Computed values

[HISS] Y4C3 (space group I-43d): volume of the unit cell (Z = 4) = 482.6 Å³, volume per atom = 17.24 Å³
[MACE-MPA-0 (machine-learned potential)] SnPbZrTiO₆ (space group R3m, No. 160): unit-cell volume (hexagonal axes) = 424.5 Å³, number of formula units Z = 3
[MACE-MPA-0 (machine-learned potential)] CdFeF4 (space group P4/mmm): volume of the conventional unit cell = 75.13 Å³, number of atoms in the cell = 6
[r²SCAN] Mg₅Pt₆In (space group Immm, No. 71): unit-cell volume = 379.4 Å³, number of formula units Z = 2
[GGA-PBEsol] cubic BaNbO₃: conventional cell volume (Z = 1) = 67.50 Å³
[GGA-PBEsol] ZnVO₃ (space group Cmcm, No. 63): volume of the unit cell = 277.9 Å³, number of formula units Z = 4, volume per atom = 13.89 Å³
[GGA-PBEsol] SnTiBr₆ (space group Fm-3m, No. 225): volume of the unit cell = 1248 Å³, number of formula units Z = 4
[r²SCAN] CrO₂ (chromium dioxide) (space group I4/m, No. 87): volume of the unit cell (Z = 8) = 277.7 Å³